crystal  space group  theory  remark  net moment [μB/formula unit]
CeBi2O4Se  P4/mmm  r2SCAN+rVV10  -  0.00
KMn$_4$P$_3$ (potassium manganese phosphide)  P4/mmm, No. 123  r2SCAN+rVV10  -  0.00
ZrNiAs (zirconium nickel arsenide)  P$\bar{6}$m2, No. 187  OFR2  -  0.00
cubic barium difluoride  -  GGA-PBE  -  0.00
Cr$_2$TiO$_6$ (chromium titanium oxide)  P2$_1$, No. 4  r2SCAN+rVV10  -  4.00
Sr$_3$PbSe$_4$ (strontium lead selenide)  Pm$\bar{3}$m, No. 221  r2SCAN+rVV10  -  0.00
K$_2$PtBr$_6$ (dipotassium hexabromoplatinate)  P4/mnc, No. 128  GGA-PBE  -  0.00
Zn$_3$(SO$_4$)$_2$(TeO$_3$)  P1, No. 1  r²SCAN  -  0.00
Ca(O$_2$)$_2$ (calcium superoxide)  P4/mmm, No. 123  r²SCAN  -  0.00
LiBaCl3  Ama2  r²SCAN  -  0.00
NiZr(BO$_3$)$_2$  R$\bar{3}$, No. 148  r2SCAN+U  -  0.00
MnSiN$_2$ (manganese silicon nitride)  Pmc2$_1$, No. 26  r²SCAN  -  0.00
Mg2Ti3Fe2  I4/mmm  r²SCAN  the magnetic order is undecided  0.8
BaGa$_2$SnSe$_6$ (barium gallium tin selenide)  P1, No. 1  HSEsol  -  0.00
Mn$_8$Ru$_4$Si$_3$Ge  P$\bar{4}$3m, No. 215  vdW-DF  doubtful; another spin order may be lower  8.04
MgMnTe2  P-4m2  AM05+U  -  0.00
Y$_3$BiO$_6$ (yttrium bismuth oxide)  Ia$\bar{3}$, No. 206  GGA-PBEsol  -  0.00
Ba2LaRuO6  R-3  LAK  other calculations of this phase find no net moment  3.0
La$_2$TiInO$_6$ (lanthanum titanium indium oxide)  R$\bar{3}$, No. 148  SCAN  another spin order may be lower  1.0
intermetallic Ti$_8$Ni$_8$In$_3$  P4/m, No. 83  r²SCAN  -  0.00
Cu2UCl6  P-62m  r2SCAN+rVV10  -  0.00
intermetallic Y$_2$MgAg$_6$  I4/mmm, No. 139  r²SCAN  -  0.00
VSn2PtSe8  P-3m1  DFT-LDA  another spin order may be lower  1.12
Fe$_5$(TeO$_3$)$_6$Cl$_2$  P1, No. 1  r2SCAN+U+rVV10  -  14.00